## Cu2PS4 [I-42m], (101) surface, 13.8 Å film
LDA results
work function Φ: 5.93 eV

## RbVO$_{2}$(SeO$_{4}$)·3H$_{2}$O [P2$_{1}$]
HSE06 results
theoretical VBM–CBM gap: 4.60 eV

## K$_{2}$YPuO$_{6}$ [Fm$\bar{3}$m]
HSE06 results
theoretical VBM–CBM gap: 3.16 eV

## ReCl5 [P21/c]
r²SCAN+rVV10 results
Re 5d PDOS per atom integrated over occupied states: 4.9
rhenium 5d band centre (filled states only, Fermi level at zero): -4.05 eV
Cl 3p PDOS per atom integrated over occupied states: 5.2
chlorine 3p band centre (filled states only, Fermi level at zero): -3.25 eV

## Ag$_{3}$PdCl$_{8}$ [R$\bar{3}$m]
HSE06 results
theoretical band gap in one spin channel: 1.09 eV

## Sc$_{3}$Cu$_{2}$Zn$_{3}$ [P$\bar{6}$2m], lattice parameters set to Sc$_{3}$Pd$_{2}$Zn$_{3}$ values
HSE12s results
N(E) within ~0.2 eV of E$_{F}$: 0.700 states/eV per atom

## TiAuAl [Immm]
SCAN results
N(E) within ~0.2 eV of E$_{F}$: 0.802 states/eV per atom

## KHgSbS3 [C2/c]
r²SCAN+rVV10 results
E above hull: 1 meV per atom
E$_{coh}$ per atom: 2.94 eV atom⁻¹
volumetric mass density: 4.80 g/cm³
ΔE$_{f}$ with SOC: -0.657 eV atom⁻¹

## MnRuGe [P6$_{3}$/mmc]
PBEsol results
magnetization M: 0.87 μB/atom

## CuRhO$_{2}$(01$\bar{1}$2)/Cu$_{2}$SiS$_{3}$(010) stack
r²SCAN+rVV10 with HSE06 band edges results
valence band step from Cu$_{2}$SiS$_{3}$ to CuRhO$_{2}$: 0.01 eV
conduction band step from Cu$_{2}$SiS$_{3}$ to CuRhO$_{2}$: -0.20 eV

## Gd5Ge3C [P63/mcm], (11-20) surface
r²SCAN results
surface energy: 1.11 J m-2

## Mo$_{2}$NbTe$_{6}$ [C2/m], lattice parameters set to Mo$_{2}$VTe$_{6}$ values
rev-vdW-DF2 results
avg. NN distance r$_{NN}$: 2.742 Å
avg. NN distance at the Nb site (6 neighbors): 2.790 Å

## Sn$_{2}$(PO$_{4}$)$_{2}$(SO$_{4}$) [Cc]
r²SCAN results
S-site V$_{zz}$: 1.29 ×10²¹ V/m²
quadrupole asymmetry parameter for sulfur: 0.23
magnitude of e²qQ/h at the S site: 2.16 MHz
highest S NQR frequency: 1.09 MHz

## YNiGa [P$\bar{6}$m2]
PBEsol results
N(E) within ~0.2 eV of E$_{F}$: 0.778 states/eV per atom
average Fermi velocity: 4.366 10⁵ m/s
Voigt–Reuss–Hill shear modulus: 30.84 GPa
modulus of elasticity (Hill average): 83.74 GPa
C$_{11}$: 156.2 GPa
C$_{12}$: 110.8 GPa

## baddeleyite (ZrO$_{2}$), complex of a gallium-on-zirconium substitution and a niobium-on-zirconium substitution (GaZr–NbZr)
HSE06 results
binding energy E$_{b}$ for E$_{F}$ at midgap (positive if bound): 0.39 eV
binding energy E$_{b}$ for neutral defects (positive if bound): 3.39 eV

## LiRhTiO$_{4}$ [Imma]
r²SCAN results
Ti-site V$_{zz}$: 1.82 ×10²¹ V/m²
quadrupole asymmetry parameter for titanium: 0.52
magnitude of e²qQ/h at the Ti site: 10.9 MHz
highest Ti NQR frequency: 2.27 MHz